crystal, symmetry, functional, result
hexagonal SrCu, "P6₃/mmc, hexagonal", rev-vdW-DF2, cell volume (Z = 4) 244.0 Å³; volume per atom 30.50 Å³
cubic Ta₂MoAu, "Fm3̄m, cubic", PBEsol, conventional cell volume 271.0 Å³; number of atoms in the cell 16; volume per atom 16.94 Å³
rhombohedral Zn₂SSe, "R3m, rhombohedral", optB88-vdW, unit cell volume (hexagonal axes) 265.6 Å³; number of atoms in the cell 12
cubic AgNi₄Sn, "F4̄3m, cubic", PET-OMat-S (machine-learned potential), volume of the conventional unit cell (Z = 4) 324.0 Å³; volume per atom 13.50 Å³
Ni3Sn2In2, C2/m, PBEsol, conventional cell volume (Z = 2) 244.5 Å³
rhombohedral AlSe, "R3̄m, rhombohedral", vdW-DF2, unit cell volume (hexagonal axes) 333.9 Å³; number of formula units Z 6
triclinic NiCo₃Sn₆Te₆, "P1, triclinic", r2SCAN, volume of the conventional unit cell 771.8 Å³; number of formula units Z 2; volume per atom 24.12 Å³
tetragonal BiAlO₃, "I4/mcm, tetragonal", LDA, cell volume (Z = 4) 210.1 Å³; volume per atom 10.51 Å³
C14 ZrAl₂, -, OFR2, volume of the unit cell (12 atoms) 208.7 Å³
In2GaBN4, Amm2, r2SCAN-L, volume of the unit cell 190.8 Å³; number of atoms in the cell 16
orthorhombic Sb, "Cmce, orthorhombic", PBE+D3(BJ), cell volume 237.6 Å³; number of atoms in the cell 8
monoclinic PdNi₃Ge₂Si₂, "Pm, monoclinic", PBEsol, unit cell volume (8 atoms) 105.7 Å³
trigonal RuS₂, "P3̄m1, trigonal", rev-vdW-DF2, unit cell volume 49.90 Å³; number of formula units Z 1
orthorhombic TlMn₃AuTe₄, "Ima2, orthorhombic", r2SCAN+rVV10, volume of the unit cell 1098 Å³; number of formula units Z 4
tetragonal Ca₃Re₂O₇, "I4/mmm, tetragonal", OFR2, cell volume (Z = 2) 300.2 Å³; volume per atom 12.51 Å³
orthorhombic Na₂TeO₄, "Pbcn, orthorhombic", r2SCAN, unit cell volume (Z = 4) 363.4 Å³